r2SCAN+rVV10 gives Sc4HfSb5 (Immm) a principal EFG component Vzz at the Hf site of -4.20 ×10²¹ V/m², a Hf quadrupolar asymmetry parameter ηQ of 0.55, a magnitude of the Hf quadrupole coupling constant of 342 MHz and a highest pure quadrupole resonance frequency of hafnium of 71.0 MHz.

r2SCAN predicts that Ca2OClF (C2/m) has a principal EFG component Vzz at the O site of 1.85 ×10²¹ V/m², an O quadrupolar asymmetry parameter ηQ of 0.79, a magnitude of the O quadrupole coupling constant of 1.15 MHz, a highest pure quadrupole resonance frequency of oxygen of 0.314 MHz, a principal EFG component Vzz at the Cl site of -1.51 ×10²¹ V/m² and a Cl quadrupolar asymmetry parameter ηQ of 0.25.

r2SCAN gives Mg3RhAl3Si2 (P-62m) a principal EFG component Vzz at the Mg site of -0.70 ×10²¹ V/m², a Mg quadrupolar asymmetry parameter ηQ of 0.27, a magnitude of the Mg quadrupole coupling constant of 3.38 MHz, a highest pure quadrupole resonance frequency of magnesium of 0.999 MHz, a principal EFG component Vzz at the Rh site of 4.96 ×10²¹ V/m² and a Rh quadrupolar asymmetry parameter ηQ of 0.00.

r2SCAN predicts that Zr8C2O (C2/m) has a principal EFG component Vzz at the C site of 1.48 ×10²¹ V/m², a C quadrupolar asymmetry parameter ηQ of 0.22, a principal EFG component Vzz at the O site of -1.60 ×10²¹ V/m², an O quadrupolar asymmetry parameter ηQ of 0.14, a magnitude of the O quadrupole coupling constant of 0.988 MHz and a highest pure quadrupole resonance frequency of oxygen of 0.295 MHz.

r2SCAN gives Ba5InGa2 (I4/mcm) a principal EFG component Vzz at the In site of -3.91 ×10²¹ V/m², an In quadrupolar asymmetry parameter ηQ of 0.00, a magnitude of the In quadrupole coupling constant of 73.1 MHz, a highest pure quadrupole resonance frequency of indium of 12.2 MHz, a principal EFG component Vzz at the Ga site of -6.59 ×10²¹ V/m² and a Ga quadrupolar asymmetry parameter ηQ of 0.06.

r2SCAN gives LaMg4Ir2 (P42/mnm) a principal EFG component Vzz at the Mg site of 2.16 ×10²¹ V/m² and a Mg quadrupolar asymmetry parameter ηQ of 0.73.

r2SCAN gives TaPd (P4/nmm) a principal EFG component Vzz at the Ta site of 6.12 ×10²¹ V/m², a Ta quadrupolar asymmetry parameter ηQ of 0.00, a magnitude of the Ta quadrupole coupling constant of 469 MHz and a highest pure quadrupole resonance frequency of tantalum of 100 MHz.

r2SCAN predicts that Lu3Co11B4 (P6/mmm) has a principal EFG component Vzz at the B site of -0.34 ×10²¹ V/m², a B quadrupolar asymmetry parameter ηQ of 0.00, a magnitude of the B quadrupole coupling constant of 0.336 MHz and a highest pure quadrupole resonance frequency of boron of 0.168 MHz.

r2SCAN predicts that TiNiGa (P-62m) has a principal EFG component Vzz at the Ti site of 1.77 ×10²¹ V/m², a Ti quadrupolar asymmetry parameter ηQ of 0.96, a magnitude of the Ti quadrupole coupling constant of 10.6 MHz, a highest pure quadrupole resonance frequency of titanium of 2.04 MHz, a principal EFG component Vzz at the Ga site of 4.61 ×10²¹ V/m² and a Ga quadrupolar asymmetry parameter ηQ of 0.24.

r2SCAN predicts that Ca3Au8Sb (R3m) has a principal EFG component Vzz at the Sb site of 1.59 ×10²¹ V/m², a Sb quadrupolar asymmetry parameter ηQ of 0.00, a magnitude of the Sb quadrupole coupling constant of 20.9 MHz and a highest pure quadrupole resonance frequency of antimony of 6.27 MHz.

r2SCAN gives Na3LiTc2O6 (C2/m) a principal EFG component Vzz at the Li site of 0.016 ×10²¹ V/m², a Li quadrupolar asymmetry parameter ηQ of 0.77, a magnitude of the Li quadrupole coupling constant of 0.016 MHz, a highest pure quadrupole resonance frequency of lithium of 0.009 MHz, a principal EFG component Vzz at the Tc site of 1.92 ×10²¹ V/m² and a Tc quadrupolar asymmetry parameter ηQ of 0.08.

r2SCAN+rVV10 predicts that PtSe (R-3m) has a principal EFG component Vzz at the Se site of -8.09 ×10²¹ V/m² and a Se quadrupolar asymmetry parameter ηQ of 0.00.

r2SCAN predicts that SrAlAmO4 (I4mm) has a principal EFG component Vzz at the Sr site of -3.61 ×10²¹ V/m², a Sr quadrupolar asymmetry parameter ηQ of 0.40, a magnitude of the Sr quadrupole coupling constant of 26.6 MHz, a highest pure quadrupole resonance frequency of strontium of 4.38 MHz, a principal EFG component Vzz at the Al site of 1.59 ×10²¹ V/m² and an Al quadrupolar asymmetry parameter ηQ of 0.11.

r2SCAN gives V3Mo2Ru (P4/mmm) a principal EFG component Vzz at the Mo site of 2.51 ×10²¹ V/m², a Mo quadrupolar asymmetry parameter ηQ of 0.00, a magnitude of the Mo quadrupole coupling constant of 1.33 MHz, a highest pure quadrupole resonance frequency of molybdenum of 0.400 MHz, a principal EFG component Vzz at the Ru site of -4.97 ×10²¹ V/m² and a Ru quadrupolar asymmetry parameter ηQ of 0.00.

r2SCAN+rVV10 gives KNa2AlP2 (Ibam) a principal EFG component Vzz at the P site of -2.90 ×10²¹ V/m² and a P quadrupolar asymmetry parameter ηQ of 0.20.

r2SCAN gives LiSr3IrO6 (C2/c) a principal EFG component Vzz at the Li site of -0.10 ×10²¹ V/m², a Li quadrupolar asymmetry parameter ηQ of 0.89, a magnitude of the Li quadrupole coupling constant of 0.097 MHz and a highest pure quadrupole resonance frequency of lithium of 0.054 MHz.